C15 HfZn2 (Fd-3m) / revPBE / unit cell volume 405.3 Å³ / number of atoms in the cell 24
Ru2Ge3 (P-4c2) / r²SCAN+rVV10 / conventional cell volume 302.6 Å³ / number of formula units Z 4